Simulation summary

amorphous N40O20Si40, substitutional Br impurity at the O site (Br_O) / hybrid DFT (HSE06) (remark: this method missed its lab check in oxides; a learned potential made the glass; only 2 of 6 sites gave a value) / standard deviation of the site distribution of vertical levels for the +1 to 0 transition, referenced to the valence band top 0.18 eV / standard deviation of the site distribution of vertical levels for the -1 to 0 transition, referenced to the valence band top 0.36 eV
antimonous sulfate (P21/c) / r2SCAN shifted to the HSE06 gap / direct absorption onset at α = 1 μm⁻¹ 5.66 eV / calculated absorption onset energy minus bandgap 0.08 eV / direct absorption onset at α = 10 μm⁻¹ 5.87 eV / direct optical absorption coefficient α at λ = 589 nm 0.00 per μm / ideal PCE at 0.5 μm absorber thickness (direct transitions only) 0.0 %
BaTiO3/PbSn0.25Hf0.75O3, coherently strained to (001)-oriented BiScO3 / a dielectric-dependent hybrid + SOC / valence band offset of BaTiO3 with respect to PbSn0.25Hf0.75O3 -0.423 eV / calculated energy gap of BaTiO3 3.139 eV / calculated energy gap of PbSn0.25Hf0.75O3 3.091 eV
BiZrTaO6 (P-31c) / hybrid DFT (HSE06) / high-frequency dielectric constant ε_∞ 4.92 / refractive index 2.22 / birefringence Δn 0.094 / sub-bandgap reflectance 0.143 / α_e 16.8 Å³ per formula unit
CaGe(BO3)2 (R-3), Ge antisite on the B site (Ge_B), in the growth regime where the defect forms most readily / r2SCAN with HSE06 band edges / defect formation energy at the valence band maximum (q = +1) -2.24 eV / defect formation energy at the valence band maximum (q = 0) 2.69 eV / defect formation energy at the valence band maximum (q = -1) 7.35 eV
NaSnH (P21/m) / TASK / electron band mass 0.14 m₀
CsErP4O12 (P21/c) / DFT (r2SCAN) / electron band mass 0.52 m₀
r-BS (R-3m), S vacancy, in the growth that favours it most / r2SCAN+rVV10 with HSE06 band edges / defect formation energy at the valence band maximum (q = +1) 3.60 eV / defect formation energy at the valence band maximum (q = 0) 3.97 eV / defect formation energy at the valence band maximum (q = -1) 5.69 eV / defect formation energy at the valence band maximum (q = -2) 6.58 eV / defect formation energy at the valence band maximum (q = -3) 9.97 eV / defect formation energy at the valence band maximum (q = -4) 13.24 eV
Sc8CoPt2 (C2/m) / DFT (r2SCAN) / magnetization 0.005 T / spin polarization at the Fermi level -26 %
SrCu9Si2 (I41/amd) / DFT (r2SCAN) / ε_1 at 633 nm -8.5 / absorptive part ε_2 of the complex permittivity for 633 nm light 11
Ag4Cu5 (P3m1) / DFT-LDA / enthalpy of formation 0.1 eV per atom
4H-carborundum, defect pair of a substitutional B impurity at the C site and the Si vacancy (B_C–V_Si) / hybrid DFT (HSE06) (remark: B_C–v_Si can rearrange into a lower defect; v_Si can rearrange into a lower defect) / association energy (isolated defects minus complex) for (B_C-V_Si)³⁺ from B_C¹⁺ + V_Si⁰ + 2 h⁺ 2.57 eV / association energy (isolated defects minus complex) for (B_C-V_Si)³⁻ from B_C¹⁻ + V_Si²⁻ 0.15 eV
ErCoC (P42/mmc) / DFT (r2SCAN) (remark: doubtful) / cell volume per atom 15 Å3/atom
zircon-type scandium orthovanadate / DFT (r2SCAN) / net spin moment 0.0 Bohr magnetons per atom
GdAl3 (R-3m) / DFT (r2SCAN) / shear modulus G 55.3 GPa / Young's modulus (Y) 132 GPa / Poisson's ratio 0.20 / mass density 5.04 g/cm^3 / bulk modulus 71.4 GPa / universal elastic anisotropy index 0.39 [observed: GdAl3 (P63/mmc): density = 4.979 g/cm³ (X-ray density)]
MoIr2Zn (P4/mmm) / DFT (r2SCAN) / density of electronic states at ε_F 0.48 per eV per atom